Crystal  Space group  Case  Theory  Remark  Result
La2VAgN  P4/mmm  -  r²SCAN  -  electrons per atom (filled shells, Ag 4d) 9.7; band centre from the Fermi level (filled shells, Ag 4d) -4.95 eV; electrons per atom (filled shells, N 2p) 4.1; band centre from the Fermi level (filled shells, N 2p) -3.91 eV
Na₂Si₂O₅  P2₁/c  -  r²SCAN  -  bulk over shear modulus 1.35; longitudinal sound speed 6.15 km/s; transverse sound speed 3.75 km/s; mean sound speed 4.14 km/s; Debye temperature 525 K; minimum lattice thermal conductivity 1.4 W/(m K)
ordered Hg₀.₂₅Cd₀.₅Zn₀.₂₅S  Pmn2₁  -  r²SCAN  -  magnetic moment 0.00 μB/atom
MnRhSn  P6₃/mmc  -  r²SCAN  -  volume 16.6 Å³/atom
SrCa₃Pd  Amm2  -  r²SCAN  -  states at the Fermi level per eV per atom of its element (Sr 4d) 0.79; states at the Fermi level per eV per atom of its element (Ca 3d) 0.53; states at the Fermi level per eV per atom of its element (Pd 4d) 0.068
Ga₄BP₅  R3m  -  HISS  -  calculated smallest direct gap 1.828 eV
Ca₈In₂Sn  C2/m  -  r²SCAN  -  states at the Fermi level 0.39 per eV per atom
amorphous Zn75In17Sn8 oxide  -  -  r²SCAN+rVV10  a learned potential made the glass  electronic dielectric constant 4.38; static dielectric constant 14.2
P63/mmc MoTe2(0001) on I41/a NbO2(100)  -  -  r²SCAN+rVV10 with HSE06 band edges  -  valence offset (film less substrate) 0.223 eV; conduction offset (film less substrate) -0.0859 eV
La2Zr2O5S2  I4/mmm  -  r²SCAN  -  static dielectric constant 17.0
Ga₂SiS  I-42d  -1% uniaxial strain parallel to [100]  r²SCAN+D4  -  lowest optical phonon at the zone centre (negative if imaginary) 84.14 cm⁻¹; mean electronic relative permittivity 10.17; long-wavelength refractive index (mean over directions) 3.189
Hf6MoSb2  P-62m  -  r²SCAN  -  quadrupole coupling size (Sb) 18.7 MHz; highest NQR line (Sb) 5.62 MHz
PdP₂O₆  Pmna  -  r²SCAN  -  energy above hull 0.0 meV/atom; cohesive energy 4.97 eV/atom; density 3.59 g/cm³
La₂CuAu₃In₄  P-4m2  -  r²SCAN  -  formation energy -0.61 eV/atom
Ba₄MnGa₂S₆F₄  Cmce  -  r²SCAN  -  electron density of states mass 5.6 m_e; effective density of conduction states at 300 K 3.3e+20 per cm³; distance to the next conduction band of its spin 0.00 eV; hole density of states mass 13 m_e; effective density of valence states at 300 K 1.2e+21 per cm³; distance to the next valence band of its spin 0.00 eV
CoNiAl₂  P4/mmm  -  r²SCAN  -  reflectance (450 nm) 39 %; reflectance (550 nm) 36 %; reflectance (633 nm) 44 %; reflectance (650 nm) 45 %
ordered Sn₀.₅Ge₂.₅N₄  F-43m  -  MVS  -  electron effective mass 0.22 m_e
ZrBr₃  P6₃/mcm  -  r²SCAN+rVV10  -  electron mass (in the ab plane) 1.3 m_e; electron mass (along c) 2.7 m_e
PdPtZn₃Sn₂  P6₃/mmc  -  r²SCAN  -  states at the Fermi level 0.25 per eV per atom
CaSiP₂  I-42d  -  LAK  -  magnetic moment 0.00 μB/atom
ordered In₀.₅Al₀.₂₅Ga₀.₂₅Se  C2  -  AM05  doubtful: it relaxed to a cell whose proportions differ from the given one's by over 8%  formation energy -0.54 eV/atom
2H-AgAlO₂  -  -  r²SCAN  -  electron density of states mass 0.65 m_e; effective density of conduction states at 300 K 1.3e+19 per cm³; distance to the next conduction band 1.44 eV; hole mass 2.6 m_e; hole density of states mass 17 m_e; effective density of valence states at 300 K 1.8e+21 per cm³
Ni₃Pd₄  C2/m  -  r²SCAN  -  formation energy 0.03 eV/atom
Y₂Co₂SnC  Immm  -  r²SCAN  -  volume 18.1 Å³/atom
MoPO₄  P-1  -  r²SCANh  -  volume 11.1 Å³/atom
Al in place of Ga at the interface of Pt(311) on GaN(10-10)  -  2.02×10¹⁴ per cm²  HSE  an idealized interface; the same calculation in r2SCAN failed its lab check on Si and Ge  electron barrier 1.96 eV; hole barrier 1.23 eV
Rb₃Na₂CuF₉  P-3m1  -  r²SCAN  -  states at the Fermi level 0.73 per eV per atom
FePt₂  Cmcm  -  r²SCAN  -  states at Fermi level with spin-orbit coupling 0.52 per eV per atom; cohesive energy with spin-orbit coupling 5.22 eV/atom
CrFe5Al6  Cmmm  -  r²SCAN  metallic, and in good metals electrons carry most of the heat  bulk over shear modulus 1.88; longitudinal sound speed 6.25 km/s; transverse sound speed 3.48 km/s; mean sound speed 3.88 km/s; Debye temperature 491 K; minimum lattice thermal conductivity 1.3 W/(m K)
BaSn₂S₅  Pccn  -  r²SCAN+rVV10  -  band centre from the valence band top (filled shells, S 3p) -1.82 eV
(10-1) Ti₂Se₉ surface  P-1  terminated by Se over Se and Se  r²SCAN+rVV10  -  surface energy 0.17 J/m2
FrYbCuS3  Cmcm  -  r²SCAN+rVV10  -  formation energy -1.36 eV/atom